Formula  Space group  System  Theory  Remark  Result
Mg5MnPt6  Immm  neutral missing platinum atom (next to 7 Mg, 1 Mn and 4 Pt), 24-atom supercell, referenced to the pure elements  rMS-RPBEl  doubtful: it includes the strain energy of another functional's geometry  defect formation energy 1.98 eV
WPt5  P-62m  +1% uniaxial strain along [1-100]  r²SCAN+SOC  -  density of states within about 0.2 eV of the Fermi energy 0.992 states/eV per atom; E_strained − E_unstrained 1.225 meV per atom; axial stress under uniaxial loading (tensile positive) 2.538 GPa
Ba3P2S8  P-3m1  n-type carriers  HSE06 with spin–orbit coupling  -  900 K Seebeck coefficient when doped to 1e+18 carriers per cubic centimeter -578 μV K⁻¹; 900 K Seebeck coefficient when doped to 1e+19 carriers per cubic centimeter -382 μV K⁻¹; 900 K Seebeck coefficient when doped to 1e+20 carriers per cubic centimeter -197 μV K⁻¹; 900 K Seebeck coefficient when doped to 1e+21 carriers per cubic centimeter -65 μV K⁻¹
AgIn3As2Te2  P-4m2  tin replacing indium (next to 2 As and 2 Te), 1-in-12 replacement  r2SCAN  doubtful  total magnetic moment per cell 0.250 Bohr magnetons; highest spin moment of any atom 0.034 Bohr magnetons
antifluorite Mg2Ge  Fm-3m  Ru substituting for Mg, 1 in 32  MS1  doubtful  total magnetic moment per cell 2 Bohr magnetons; highest spin moment of any atom 1.328 Bohr magnetons
cupromolybdite (Cu3Mo2O9)  -  -  r2SCAN  -  dω_max/dP 2.0 cm-1/GPa; Grüneisen parameter of the highest-frequency mode 0.09; K_0 47 GPa
Au5In2Ga  P1  -  r2SCAN  -  Re(ε) at 633 nm -22; ε_2 at 633 nm 22
LaMg2AgAu4  R-3m  -  r2SCAN  -  unscreened Drude plasma energy 4.86 eV; lowest of the three principal unscreened plasma energies 3.79 eV; quasi-static Q_LSPR (−ε_1/ε_2) at 633 nm 0.57; solar absorptance of an opaque sample 32 %; T_vis of a 10 nm film 24 %; width of the hyperbolic region 0.00 eV
BaAsF  Cmcm  -  r²SCAN with spin–orbit coupling  The undoped crystal's own electrons and holes change the coefficient by 10 μV/K or more up to 10²⁰ per cm³ at 300 K, up to 10²¹ at 600 K and up to 10²¹ at 900 K, and the second set's often at heavier doping and lower temperature too. Those values, of which some even have their sign reversed, hang on the overlap, and on giving electrons and holes the same relaxation time. r2SCAN can close a real gap. HSE06 gives these bands no gap  σ_a/τ (undoped, 300 K) 100 ×10¹⁸ per Ω m s; σ_a/τ (undoped, 600 K) 100 ×10¹⁸ per Ω m s; σ_a/τ (undoped, 900 K) 100 ×10¹⁸ per Ω m s; σ_bb/τ at zero doping and T = 300 K 0.44 ×10¹⁸ per Ω m s; σ_bb/τ at zero doping and T = 600 K 0.43 ×10¹⁸ per Ω m s; σ_bb/τ at zero doping and T = 900 K 0.43 ×10¹⁸ per Ω m s
Y2Pd4Ga5  Fmmm  -  r2SCAN  -  atomic volume 18.1 Å³ per atom
ZnRu2O4  P41212  -  r2SCAN  -  ρ 7.17 g cm⁻³; atomisation energy per atom 4.76 eV/atom; DOS at the Fermi level 0.169 per eV per atom
Cu2Al2Te3Se  C2  -  r²SCAN+rVV10  -  ρ 5.22 g cm⁻³; energy above the convex hull of competing phases 13 meV per atom; atomisation energy per atom 3.70 eV/atom
C12H8CuN4S2  C2/c  -  r²SCAN+rVV10  -  Bader partial charge averaged over Cu sites 1.17 e; Bader partial charge averaged over C sites 0.26 e; Bader partial charge averaged over N sites -1.38 e; Bader partial charge averaged over H sites 0.11 e; Bader partial charge averaged over S sites 0.19 e
Ca2NF  R3m  -  HSE06  -  calculated VBM–CBM gap 2.85 eV
YSi2  I4/mmm  -  PET-OMAD-S (machine-learned potential)  without LO-TO splitting  top zone-centre optical mode 489 1/cm
ScPtSi3  P2/m  -  r2SCAN  metallic, and in good metals electrons carry most of the heat  B/G 2.15; longitudinal sound velocity 5.79 km s⁻¹; sound velocity v_T (shear mode) 3.10 km s⁻¹; average sound velocity 3.47 km s⁻¹; θ_D 403 K; minimum lattice thermal conductivity 1.0 W/mK
Rb2Ba3Mo3Re2O20  I-4  -  r2SCAN  -  net magnetic moment μ 0.00 μB/atom
InSCl  P21/c  temperature: 300  HSE06+D3  -  largest principal value of the lattice thermal conductivity tensor at 300 K (HSE06, phonon BTE) 1.44 W/mK; average lattice thermal conductivity without isotope scattering at 300 K from the Boltzmann transport equation using HSE06 0.97 W/mK; HSE06-BTE ratio of four-phonon to total scattering for heat-conducting modes at T = 300 K 34.0 %; phonon mean free path at 50% cumulative lattice thermal conductivity at 300 K (BTE, HSE06) 7.8 nm; phonon thermal conductivity along a at 300 K from the BTE with HSE06 force constants 0.60 W/mK; lattice thermal conductivity along the b axis at 300 K from the Boltzmann transport equation with HSE06 1.44 W/mK
P63/mmc WS2(0001) on F-43m GaAs(110)  -  -  r²SCAN+rVV10  -  work of separation 0.253 J/m2; minimum distance across the interface d_min 3.43 angstrom; interface dipole (ID) 0.0599 eV
tetragonal TlInTe2  I4/mcm  In 3d XPS peak, reference: indium, in space group 139  r2SCAN  -  E_B referred to the valence-band maximum (VBM) 444.32 eV; XPS chemical shift 0.42 eV; initial-state shift -0.11 eV; final-state contribution to the core-level shift 0.53 eV
Ba3Zn3Ga2  Cmcm  -  r2SCAN  -  DOS at E_F 0.63 per eV per atom
Sr2Pt4Ga3Sn  P-4m2  -  HSE06  -  density of states within about 0.4 eV of the Fermi energy 0.379 states/eV per atom
CoPdSi  F-43m  at the lattice parameters of IrPdSi  SOGGA  -  net magnetic moment μ 0.01 μB/atom
La3NiRh6Pt2  R-3m  -  r2SCAN  -  plasma frequency 2.98 eV; rms electron group velocity at E_F 3.43 ×10⁵ m/s; ρ·λ 19.9 ×10⁻¹⁶ Ω m²; minimum plasma frequency 2.68 eV; ω_p,max 3.12 eV; resistivity scaling figure of merit ρλ for the best axis 18.9 ×10⁻¹⁶ Ω m²